Computed values

formula, space group, method, result
Hf₂Si₂SeS, #99, SCAN, cell volume V 103.5 Å³; number of formula units Z 1; volume per atom 17.25 Å³
FeBeSi, #194, DFT (r2SCAN), conventional cell volume (Z = 2) 59.52 Å³